Simulation summary

[r²SCAN] Sr3Mg2In4 (C2/m, No. 12): color coordinate L* = 79, CIELAB a* (+ red, − green) = 1, b* value = 2, CIELAB chroma = 2
[r2SCAN+rVV10] Y5CTe4 (I4): color coordinate L* = 55, CIELAB a* (+ red, − green) = -4, b* value = -9, CIELAB chroma = 10
[r²SCAN] Ag2Ga7 (P-31m, No. 162): color coordinate L* = 93, CIELAB a* (+ red, − green) = 0.00, b* value = 0.00, CIELAB chroma = 0.00
[r²SCAN] Mg2Sb (C2/m, No. 12): color coordinate L* = 73, CIELAB a* (+ red, − green) = 5, b* value = -6, CIELAB chroma = 8
[r²SCAN] MgIrIn (Pmmm, No. 47): color coordinate L* = 67, CIELAB a* (+ red, − green) = 1, b* value = 11, CIELAB chroma = 11
[r²SCAN] BaCa2MgNi (P4/mmm, No. 123): color coordinate L* = 78, CIELAB a* (+ red, − green) = 1, b* value = 4, CIELAB chroma = 4
[r²SCAN] NaPd4As3 (Imm2): color coordinate L* = 79, CIELAB a* (+ red, − green) = -2, b* value = 3, CIELAB chroma = 3
[r²SCAN] Y2Ir3ZnGe4 (P-4m2, No. 115): color coordinate L* = 73, CIELAB a* (+ red, − green) = 5, b* value = 8, CIELAB chroma = 10
[r²SCAN] Ba2Ag2In (C2/m, No. 12): color coordinate L* = 80, CIELAB a* (+ red, − green) = -4, b* value = 6, CIELAB chroma = 7
[r2SCAN+rVV10] Ni5SnS2 (I4/mmm, No. 139): color coordinate L* = 80, CIELAB a* (+ red, − green) = 2, b* value = 0.00, CIELAB chroma = 2
[r²SCAN] Ca3LaPd2 (Pmc2_1, No. 26): color coordinate L* = 78, CIELAB a* (+ red, − green) = 5, b* value = 16, CIELAB chroma = 17
[r²SCAN] Ca3Cu7Al2 (R-3m, No. 166): color coordinate L* = 85, CIELAB a* (+ red, − green) = -1, b* value = 8, CIELAB chroma = 8
[r²SCAN] CaMg8Al4 (I4/mmm, No. 139): color coordinate L* = 91, CIELAB a* (+ red, − green) = 1, b* value = -1, CIELAB chroma = 1
[r²SCAN] Ti4InC2S (P-6m2, No. 187): color coordinate L* = 76, CIELAB a* (+ red, − green) = 0.00, b* value = 8, CIELAB chroma = 8
[r²SCAN] MgZn14Ga (Amm2, No. 38): color coordinate L* = 93, CIELAB a* (+ red, − green) = 0.00, b* value = -2, CIELAB chroma = 2
[r²SCAN] Sc4AgInGa2 (R-3m, No. 166): color coordinate L* = 76, CIELAB a* (+ red, − green) = 2, b* value = 2, CIELAB chroma = 2
[r²SCAN] Y6PdSe3S2 (C2/m, No. 12): color coordinate L* = 69, CIELAB a* (+ red, − green) = 7, b* value = 26, CIELAB chroma = 27
[r²SCAN] Y6CuAu5 (Cmmm, No. 65): color coordinate L* = 68, CIELAB a* (+ red, − green) = 8, b* value = 8, CIELAB chroma = 12
[r²SCAN] MgTi (Cmme, No. 67): color coordinate L* = 85, CIELAB a* (+ red, − green) = -1, b* value = 1, CIELAB chroma = 1
[r2SCAN+rVV10] Y5Bi4As (I4/mmm, No. 139): color coordinate L* = 70, CIELAB a* (+ red, − green) = -1, b* value = 1, CIELAB chroma = 2
[r²SCAN] Ta6Mo2Rh (C2/m): color coordinate L* = 83, CIELAB a* (+ red, − green) = 0.00, b* value = 3, CIELAB chroma = 3
[r²SCAN] PdPtB (Fdd2): color coordinate L* = 76, CIELAB a* (+ red, − green) = 3, b* value = 5, CIELAB chroma = 5
[r²SCAN] PtAu2Sn6 (P-31m, No. 162): color coordinate L* = 87, CIELAB a* (+ red, − green) = -1, b* value = 0.00, CIELAB chroma = 1
[r²SCAN] Hf2CBi (P6_3/mmc, No. 194): color coordinate L* = 78, CIELAB a* (+ red, − green) = -1, b* value = 3, CIELAB chroma = 4
[r²SCAN] Sc3Au2Zn (P-3m1): color coordinate L* = 68, CIELAB a* (+ red, − green) = 5, b* value = 4, CIELAB chroma = 6
[r²SCAN] MgZrZnIn (Pmmm, No. 47): color coordinate L* = 76, CIELAB a* (+ red, − green) = -2, b* value = 4, CIELAB chroma = 4
[r²SCAN] CaIrAlSi2 (I-4m2): color coordinate L* = 76, CIELAB a* (+ red, − green) = 1, b* value = 3, CIELAB chroma = 3
[r²SCAN] Zr8CuAl2 (P4/mmm, No. 123): color coordinate L* = 81, CIELAB a* (+ red, − green) = -3, b* value = 4, CIELAB chroma = 5
[r²SCAN] Ca2Ga3Ge (Cm): color coordinate L* = 78, CIELAB a* (+ red, − green) = -1, b* value = -7, CIELAB chroma = 7
[r²SCAN] K3Ag (Fm-3m, No. 225): color coordinate L* = 83, CIELAB a* (+ red, − green) = 11, b* value = 12, CIELAB chroma = 16
[r²SCAN] Pt5Ag3 (Amm2, No. 38): color coordinate L* = 85, CIELAB a* (+ red, − green) = 0.00, b* value = 5, CIELAB chroma = 5
[r²SCAN] Ca2LaNi4Al2 (C2/m, No. 12): color coordinate L* = 79, CIELAB a* (+ red, − green) = 0.00, b* value = 1, CIELAB chroma = 1